[r²SCAN] TiRhGa2 [Cmcm]: average Bader charge of Ti = 1.42 e, average Bader charge of Rh = -1.31 e, average Bader charge of Ga = -0.06 e
[r2SCAN + spin-orbit coupling] ordered CdTe0.8Se0.2 [P3m1, #156] (remark: The undoped crystal's own electrons and holes change the coefficient by 10 μV/K or more up to 10¹⁹ per cm³ at 900 K, and the second set's often at heavier doping and lower temperature too. Those values hang on the gap, and on giving electrons and holes the same relaxation time. r2SCAN usually makes a gap too narrow. HSE06 gives these bands a gap of 0.89 eV): Seebeck coefficient α at 300 K without doping = -475 μV K⁻¹, Seebeck coefficient α at 600 K without doping = -298 μV K⁻¹, Seebeck coefficient α at 900 K without doping = -209 μV K⁻¹
[r2SCAN+U] Zn2VO4 [Imma]: total magnetic moment per atom = 0.00 μB per atom
[HSE] Rb5ICl4 [C2/m]: calculated Eg^dir = 5.03 eV, calculated E_gap with SO coupling = 4.84 eV, calculated minimum direct band gap with spin-orbit coupling = 4.84 eV
[r²SCAN] LaYIn2 [Pmmm, #47]: bulk modulus B = 55 GPa
[r²SCAN] Bi2Si3O9 [P63/m, #176]: formation energy from the elements = -2.45 eV/atom
[PBEsol+D3] SrCdBiF [P4/nmm, #129], ε = +2% along [110], all other strain components zero: calculated lowest direct bandgap = 0.194 eV
[r2SCAN+rVV10] Pb2Bi2Cu2O4TeSe [P4mm, #99]: formation energy from the elements = -0.89 eV/atom